First-principles data

Calculations on Cu₃In₂(PO₄)₄ (space group P2₁/c, No. 14) with r2SCAN meta-GGA yield an isochoric molar heat capacity at 50 K of 65 J/(mol K), an isochoric molar heat capacity at 100 K of 178 J/(mol K), an isochoric molar heat capacity at 200 K of 328 J/(mol K), an isochoric molar heat capacity at 298 K of 418 J/(mol K), an isochoric molar heat capacity at 600 K of 545 J/(mol K) and an isochoric molar heat capacity at 1000 K of 590 J/(mol K).

With r2SCAN+rVV10, we obtain for chalcopyrite lithium gallium telluride (LiGaTe2) (space group I-42d, No. 122) an isochoric molar heat capacity at 50 K of 37.6 J/(mol K), an isochoric molar heat capacity at 100 K of 62.8 J/(mol K), an isochoric molar heat capacity at 200 K of 85.6 J/(mol K), an isochoric molar heat capacity at 298 K of 92.8 J/(mol K), an isochoric molar heat capacity at 600 K of 98.0 J/(mol K) and an isochoric molar heat capacity at 1000 K of 99.2 J/(mol K).

Calculations on MnCo₃Al₂ (space group P4/mmm, No. 123) with r2SCAN meta-GGA yield an isochoric molar heat capacity at 50 K of 12.0 J/(mol K), an isochoric molar heat capacity at 100 K of 57.0 J/(mol K), an isochoric molar heat capacity at 200 K of 111.6 J/(mol K), an isochoric molar heat capacity at 298 K of 130.8 J/(mol K), an isochoric molar heat capacity at 600 K of 144.6 J/(mol K) and an isochoric molar heat capacity at 1000 K of 147.6 J/(mol K).

With r2SCAN meta-GGA, we obtain for Ca₂GaRuO₆ (space group P2₁/c, No. 14) an isochoric molar heat capacity at 50 K of 20 J/(mol K), an isochoric molar heat capacity at 100 K of 74 J/(mol K), an isochoric molar heat capacity at 200 K of 156 J/(mol K), an isochoric molar heat capacity at 298 K of 195 J/(mol K), an isochoric molar heat capacity at 600 K of 233 J/(mol K) and an isochoric molar heat capacity at 1000 K of 243 J/(mol K).

Calculations on half-Heusler VCoGe with r2SCAN meta-GGA yield an isochoric molar heat capacity at 50 K of 7.8 J/(mol K), an isochoric molar heat capacity at 100 K of 31.5 J/(mol K), an isochoric molar heat capacity at 200 K of 57.9 J/(mol K), an isochoric molar heat capacity at 298 K of 66.6 J/(mol K), an isochoric molar heat capacity at 600 K of 72.6 J/(mol K) and an isochoric molar heat capacity at 1000 K of 74.1 J/(mol K).

Calculations on skutterudite iridium triphosphide (IrP3) with r2SCAN meta-GGA yield an isochoric molar heat capacity at 50 K of 8.4 J/(mol K), an isochoric molar heat capacity at 100 K of 30.0 J/(mol K), an isochoric molar heat capacity at 200 K of 65.2 J/(mol K), an isochoric molar heat capacity at 298 K of 80.8 J/(mol K), an isochoric molar heat capacity at 600 K of 94.4 J/(mol K) and an isochoric molar heat capacity at 1000 K of 97.6 J/(mol K).

Calculations on monazite-type strontium chromate (SrCrO4) with r2SCAN meta-GGA yield an isochoric molar heat capacity at 50 K of 27.6 J/(mol K), an isochoric molar heat capacity at 100 K of 59.4 J/(mol K), an isochoric molar heat capacity at 200 K of 92.4 J/(mol K), an isochoric molar heat capacity at 298 K of 110.4 J/(mol K), an isochoric molar heat capacity at 600 K of 135.0 J/(mol K) and an isochoric molar heat capacity at 1000 K of 144.0 J/(mol K).

Calculations on ScSbS₃ (space group P2₁/m, No. 11) with r2SCAN+rVV10 yield an isochoric molar heat capacity at 50 K of 28.0 J/(mol K), an isochoric molar heat capacity at 100 K of 68.0 J/(mol K), an isochoric molar heat capacity at 200 K of 104.0 J/(mol K), an isochoric molar heat capacity at 298 K of 114.5 J/(mol K), an isochoric molar heat capacity at 600 K of 122.0 J/(mol K) and an isochoric molar heat capacity at 1000 K of 123.5 J/(mol K).